Computed values

Within DFT (r2SCAN), Cu₉Mn₃Dy₂P₇ (space group P6̄) is found to have a lightness (L*) of 76, a CIELAB a* (+ red, − green) of 0.00, a CIELAB b* of 3 and a C* (CIELAB color) of 3.
Within r²SCAN+U+rVV10, Mn₄SiO₇TeCl₂ (space group P2₁/m) is found to have an energy per unit area required to peel a layer from the bulk of 48.5 meV Å⁻², an E_exfol/atom of 57 meV/atom, an interlayer binding energy without relaxation of the isolated layer of 60.7 meV Å⁻² and an IE (monolayer) of 6.96 eV.
Within hybrid DFT (HSE06), Zr at the Sm position in double perovskite SmSr₂SbO₆ (remark: 4f levels left out) is found to have a (+1/-1) CTL above the VBM of 4.50 eV and a (+1/-1) CTL below the CBM of 1.13 eV.
LiBF4 (space group P3121) was studied in DFT (r2SCAN), where its maximum phonon wavenumber equals 1162 cm-1, its highest zone-centre LO frequency equals 1162 cm-1, its mean phonon frequency equals 452 cm-1, its θ_D (from mean phonon frequency) equals 867 K, its max. phononic bandgap width equals 233 cm-1 and its E_ZPE equals 84.1 meV/atom.
OsAg₃F₈ (space group P2) was studied in r²SCAN+rVV10 shifted to the HSE06 gap, where its computed absorption onset relative to the band gap equals 0.13 eV, its optical absorption edge at 10 μm⁻¹ (direct transitions only) equals 2.34 eV, its direct-transition absorption coefficient α(589 nm) equals 4.0 per μm and its ideal PCE at 0.5 μm absorber thickness (direct transitions only) equals 27.5 %.
AlCo₅O₈ (space group R3̄m) was studied in r²SCAN+U, where its Co 3d PDOS per atom integrated over occupied states equals 7.2, its centre of gravity of the occupied Co 3d states with respect to the top of the valence band equals -2.21 eV, its Al 3p PDOS per atom integrated over occupied states equals 0.6, its centre of gravity of the occupied Al 3p states with respect to the top of the valence band equals -4.92 eV, its O 2p PDOS per atom integrated over occupied states equals 5.1 and its centre of gravity of the occupied O 2p states with respect to the top of the valence band equals -3.67 eV.
TaHf₂C₂ (space group C2/c) was studied in DFT (PBEsol), where its E_f equals -0.8 eV per atom.
Within r²SCAN+U+rVV10, CsFeH₃CP₂O₁₀ (space group P2₁/c) is found to have an E_f of -1.9 eV per atom.
Within G0W0@r²SCAN, with spin-orbit coupling where it matters, at 300 K, Zr3GeO8 (space group I-42m) is found to have a p-type DOS effective mass m_d* at the G₀W₀ level of 3.63 m₀.
BiTeSe₄ (space group P2/m) was studied in r²SCAN+rVV10, where its zz component of the Bi electric-field-gradient tensor in its principal axis system equals 6.64 ×10²¹ V/m², its asymmetry parameter of the electric field gradient at Bi equals 0.85, its size of the Bi NMR quadrupolar coupling C_Q equals 67.8 MHz, its highest ν_NQR(Bi) equals 10.6 MHz, its zz component of the Te electric-field-gradient tensor in its principal axis system equals -3.60 ×10²¹ V/m² and its asymmetry parameter of the electric field gradient at Te equals 0.76.
A neutral Cr vacancy in Sr2FeCrAsO3 (space group P4/nmm) (Cr-rich) was studied in DFT (r2SCAN), where its defect formation energy (no ionic relaxation) equals 7.40 eV.
Ti5SSe9 (space group P3m1) was studied in DFT-LDA, where its average DOS within approximately ±0.4 eV of the Fermi level equals 0.403 states/eV per atom.
Within mBEEF, InAsF6 (space group R-3) is found to have a conduction-band effective mass of 0.84 m₀.
Al₂In₂PAs₃ (space group P3m1) was studied in CAM-B3LYP, where its computed band-gap energy equals 3.9 eV.
Hf₄SbAs₂P (space group P6̄m2) was studied in DFT (r2SCAN), where its E_f equals -1.1 eV per atom.
GaMgON (space group Pca2₁) (temperature: 600 K) was studied in DFT (r2SCAN), where its lattice thermal conductivity κ_L equals 23 W/m·K, its κ_lat without phonon-isotope scattering equals 24 W/m·K, its κ_ph with boundary scattering for 100 nm grains equals 14 W/m·K, its lattice component of thermal diffusivity equals 7.3 mm²/s, its C_V/V equals 3.22 MJ/(m³ K) and its heat-capacity-weighted anharmonic linewidth (% of frequency) equals 1.1.
Within r²SCAN+D3(BJ), HRhS₂ (space group Pmn2₁) (+1.6% (010) biaxial strain) is found to have a mean atomic volume of 16 Å3/atom.
Within DFT (r2SCAN), gadolinium orthoaluminate (space group Imma) is found to have an effective mass of electrons along the crystallographic b axis of 16 m₀.
InAsO₃ (space group R3m) was studied in PET-MAD-S 1.6 (machine-learned potential), where its mean atomic volume equals 15 Å3/atom.
Ba2Ca(BO3)2 (space group R-3m) (at 300 K) was studied in DFT (r2SCAN), where its third-order anharmonic force in classically sampled thermal configurations as a percent of the harmonic force equals 14, its percentage contribution of four-phonon processes to the scattering of heat-carrying phonons equals 21 and its coherence contribution to lattice thermal conductivity in percent equals 35.
Within DFT (r2SCAN), Sn₂Al₃RuLa₃ (space group P6̄2m) is found to have a λ at the reflectance dip of 720 nm and a dip reflectivity R_dip of 46 %.
Within r²SCAN+rVV10, Ti–Ba–Nb–O glass (13.4 at.% Ti, 10.9 at.% Ba, 10.9 at.% Nb and 64.9 at.% O) (remark: a learned potential made the glass) is found to have a Cahill-Pohl minimum thermal conductivity at room temperature of 0.75 W/m·K, a high-T Cahill-Watson-Pohl minimum thermal conductivity of 0.81 W/m·K, a speed of sound (longitudinal) of 4.39 km/s and a transverse sound speed c_T of 2.24 km/s.
Within r²SCAN+rVV10, Au₂SiTe₃ (space group Cc) is found to have a shear modulus μ of 16.4 GPa, a Young modulus of 41.8 GPa, a lateral contraction ratio ν of 0.27, a volumetric mass density of 8.00 g/cm^3, a K of 29.3 GPa and a universal elastic anisotropy (A_U) of 0.80.
Within r²SCAN+SOC, RuTa₃ (space group P4/mmm) is found to have a mean atomic volume of 17 Å3/atom.
P6₃/mmc niobium diselenide (0001) deposited on Fm3̄m lithium iodide (100) was studied in r²SCAN+rVV10 with HSE06 band edges (remark: this method failed a lab check: a barrier's change between two metals on one substrate), where its φ_Bn equals 4.29 eV and its φ_Bp equals 0.669 eV.
Within DFT (PBEsol), Ru₄Sc₂BCSi₂ (space group Amm2) is found to have a lowest ω_opt(Γ) (< 0 if imaginary) of 55.02 cm-1.
Ba2NiPd (space group R3m) was studied in r²SCAN+rVV10, where its mean atoms-in-molecules (AIM) basin volume for Ba equals 45.4 Å³, its mean atoms-in-molecules (AIM) basin volume for Ni equals 20.8 Å³ and its mean atoms-in-molecules (AIM) basin volume for Pd equals 26.8 Å³.
Within r²SCAN+U, MgFeGa4O8 (space group Cm) is found to have a stiffness coefficient c11 of 320 GPa, a stiffness coefficient c12 of 137 GPa, a stiffness coefficient c13 of 120 GPa, a stiffness coefficient c22 of 319 GPa, a stiffness coefficient c23 of 115 GPa and a stiffness coefficient c33 of 315 GPa.
Within r²SCAN with HSE06 band edges, O at the As position in Zn₂CaAs₂ (space group P3̄m1) (growth conditions most conducive to defect formation) is found to have an E_f(q = +1, E_F = E_VBM) of 1.56 eV, an E_f(q = 0, E_F = E_VBM) of 2.25 eV and an E_f(q = -1, E_F = E_VBM) of 2.69 eV.
Ag₂Sr (space group Imma) was studied in DFT (r2SCAN), where its ρ × λ (worst axis) equals 23.2 ×10⁻¹⁶ Ω m².
YBa (space group P6₃/mmc) was studied in DFT (PBEsol), where its mean atomic volume equals 39 Å3/atom.
Within DFT (r2SCAN), Cu₈Rb₃S₆ (space group C2/m) is found to have an E_f of -0.6 eV per atom.